Computed values

compound & symmetry & functional & result \\
\hline
LuNi5 & P6/mmm & r²SCAN & cell volume (6 atoms) 77.46 Å³ \\
CuCo & P4/nmm & MACE-MPA-0 (machine-learned potential) & cell volume (8 atoms) 92.21 Å³; volume per atom 11.53 Å³ \\
BiSn$_4$Au$_2$Ni$_6$Sb & P1 & PET-OMat-S (machine-learned potential) & cell volume (Z = 1) 252.2 Å³ \\
AgRb$_2$AsF$_6$ & Fm$\bar{3}$m & MACE-MPA-0 (machine-learned potential) & cell volume 749.0 Å³; number of formula units Z 4 \\
manganese tetraboride & Immm & HISS & cell volume 71.02 Å³; number of atoms in the cell 10 \\
AlCu$_2$Ca & P6$_3$/mmc & WC & cell volume 149.6 Å³; number of atoms in the cell 8 \\
Ni$_3$MgS$_4$ & R$\bar{3}$m & r²SCAN & cell volume (hexagonal axes, 24 atoms) 359.3 Å³ \\
Fe$_8$Ni$_3$TeO$_{18}$ & Pc & r2SCAN+U & cell volume 616.8 Å³; number of atoms in the cell 60; volume per atom 10.28 Å³ \\
SrMnS2 & Pnma & r2SCAN+rVV10 & cell volume 366.2 Å³; number of formula units Z 4 \\
zinc monoselenide & - & revPBE+D3(BJ) & cell volume 178.3 Å³; number of formula units Z 4 \\
CoNiCu10 & C2/m & LDA & cell volume (24 atoms) 255.4 Å³ \\
K2InF5 & P4/mmm & r²SCAN & cell volume (8 atoms) 155.3 Å³ \\
Ni$_2$Mg$_2$Ge$_3$ & C2/m & r²SCAN & cell volume 215.2 Å³; number of atoms in the cell 14 \\
Sn$_2$Ni & Fm$\bar{3}$m & optPBE-vdW & cell volume 254.4 Å³; number of formula units Z 4 \\
SnLi$_2$N$_2$ & P$\bar{3}$m1 & PBE & cell volume (5 atoms) 51.51 Å³; volume per atom 10.30 Å³ \\
Fe$_4$MnLi$_3$O$_8$ & P1 & r²SCAN & cell volume 358.7 Å³; number of atoms in the cell 32 \\
Bi7O5F11 & C2 & RPBE & cell volume 772.3 Å³; number of atoms in the cell 46 \\
Ta$_3$Ca$_2$KO$_{10}$ & P$\bar{1}$ & r²SCAN & cell volume (64 atoms) 887.0 Å³ \\
BaSbO$_3$ & C2/m & SevenNet-l3i5 (machine-learned potential) & cell volume (20 atoms) 315.4 Å³ \\
HfBaSeS$_2$ & Pnma & r2SCAN+rVV10 & cell volume (Z = 4) 506.4 Å³; volume per atom 25.32 Å³ \\
strontium iodate & P2$_1$ & PBE & cell volume 378.0 Å³; number of formula units Z 2 \\
Pb2W2N5 & C2/m & PBEsol & cell volume (18 atoms) 294.3 Å³ \\
Mo$_5$Nb$_2$ & C2/m & HISS & cell volume 223.3 Å³; number of atoms in the cell 14 \\
In2Ga2Sb3P & R3m & PET-MAD-S 1.6 (machine-learned potential) & cell volume (hexagonal axes) 714.6 Å³; number of formula units Z 3; volume per atom 29.78 Å³ \\
AuZnBa$_6$ & I4/mmm & r²SCAN & cell volume 768.7 Å³; number of atoms in the cell 16; volume per atom 48.04 Å³ \\
Al2 As1 Bi1 Te4 & P2/m & PET-OMAD-S (machine-learned potential) & cell volume 211.5 Å³; number of atoms in the cell 8; volume per atom 26.44 Å³ \\
La$_2$C & R$\bar{3}$m & PBEsol & cell volume (hexagonal axes, Z = 3) 239.3 Å³; volume per atom 26.59 Å³ \\
Cu$_3$Bi$_4$BaO$_{12}$ & Im$\bar{3}$ & r²SCAN & cell volume (Z = 2) 542.8 Å³; volume per atom 13.57 Å³ \\
RhRb$_2$Se$_2$ & Immm & r2SCAN+rVV10 & cell volume (Z = 2) 287.3 Å³ \\
Hg3CdTe4 & I-42m & r2SCAN+rVV10 & cell volume (16 atoms) 556.3 Å³; volume per atom 34.77 Å³ \\
AuPS4 & I-4 & PBE & cell volume (Z = 2) 287.8 Å³ \\
SiSe & Cmc21 & r2SCAN+rVV10 & cell volume 195.3 Å³; number of formula units Z 4 \\